DFT results

monoclinic NaNi(CO3)(SO4) (space group P21, #4) by r2SCAN+U shifted to the HSE06 gap -> theoretical absorption onset relative to the band gap 0.07 eV, direct absorption edge (α = 10 μm⁻¹) 2.37 eV, direct optical absorption coefficient α at λ = 589 nm 0.00 per μm, theoretical maximum power conversion efficiency of a 0.5 μm thick solar cell from direct absorption 16.4 %
orthorhombic GaAsSe (space group Pnma, #62) by HSE -> theoretical band gap Eg 1.71 eV
monoclinic Ba3V4O13 (space group C2/c, #15) by r2SCAN+U -> magnetic moment 0.00 μB per atom
Y3CSe2 (space group Fddd) by r²SCAN -> heat of formation -1.65 eV per atom
cubic BaSrAgBi (space group F-43m, #216) by GGA-PBEsol -> heat of formation -0.64 eV per atom
Mn2Au3Si (space group Cmcm) by r²SCAN -> largest atom-resolved magnetic moment 4.25 μB, magnetization 0.00 T, absolute DOS spin polarization at EF 0.00 %, energy of the lowest non-ferromagnetic order relative to the ferromagnetic state -92 meV per magnetic atom
tetragonal NaLi2TaSe4 (space group P-42m, #111) by r2SCAN+rVV10 -> effective mass of electrons in the (001) plane 1.4 mₑ, electron m* (∥ c) 2.9 mₑ
tetragonal Ca4Cl3FAt4 (space group I-42m, #121) by HSE06+D3 -> maximum phonon frequency at Γ (simulation cell) 286.9 cm^-1
MnCO3 (space group P2/c) by r2SCAN+U -> valence-band hole effective mass at an angle of 11° to the reciprocal axis c* 9.7 mₑ, b-axis hole effective mass 9.8 mₑ, hole mass 11° off the a-axis 24 mₑ
orthorhombic silicon diselenide, As_Se, in the growth that favours it most by r2SCAN+rVV10 with HSE06 band edges -> defect formation energy at mid-gap 1.11 eV
zinc-blende gallium nitride (space group F-43m, #216), V_Ga, in the growth that favours it most by r2SCAN with HSE06 band edges -> defect formation energy at mid-gap 6.96 eV
Zn3CdHg2S6 (space group P1) by HSE -> theoretical band gap Eg 1.97 eV